We ran DFT (r2SCAN) on TiNb₂Bi (Cmcm) and found that its ρλ along the worst axis is 31.9 ×10⁻¹⁶ Ω m².
We ran DFT (r2SCAN) on La₃Ru₂Ga₉ (Immm) and found that its ρλ along the worst axis is 62.4 ×10⁻¹⁶ Ω m².
When MoPd₆Au (P4/mmm) is calculated with DFT (r2SCAN), the ρλ along the worst axis is 63.4 ×10⁻¹⁶ Ω m².
When LaNiCuSn₂ (P4/nmm) is calculated with DFT (r2SCAN), the ρλ along the worst axis is 24.6 ×10⁻¹⁶ Ω m².
When Cr₃CAs (Cmcm) is calculated with DFT (r2SCAN), the ρλ along the worst axis is 68.7 ×10⁻¹⁶ Ω m² and the charge-current spin polarization Pj is 93 %.
We ran DFT (r2SCAN) on ZrGa₂Al₆ (C2/m) and found that its ρλ along the worst axis is 19.3 ×10⁻¹⁶ Ω m².
We ran DFT (r2SCAN) on TiRhIn₅ (P4/mmm) and found that its ρλ along the worst axis is 29.7 ×10⁻¹⁶ Ω m².